Simulation summary

cubic GaLa4Te3 (100) [Pm-3m] by r2SCAN (remark: on the La2GaTe side of (100), next to Ga and La) => Ea(N2(g) dissociative adsorption, r2SCAN) 0.15 eV, DFT-r2SCAN energy of side-by-side N2 dissociation products -1.66 eV